* LuFe4Cm3O12 (Pm): r²SCAN+U E_above_hull 9 meV/atom, mass density 9.50 g/cm^3, M_tot 7 μB per formula unit, E_form (SOC) -2.729 eV atom⁻¹
* a-Sn0.45Zn0.23Ge0.21Si0.11Ox: r²SCAN+rVV10 (remark: a learned potential made the glass; this method failed its lab check; its conductivities tend to be low) vibrational thermal conductivity at 600 K in the Allen–Feldman model 0.761 W/(m K)
* Ca2PtGa7 (P-4m2): DFT-r2SCAN spectral extent of optical hyperbolicity 0.00 eV, interband ε2 averaged over 800–2500 nm 28
* Ba2Ga3Ge (P3m1): DFT-r2SCAN atomic volume 28.4 A^3/atom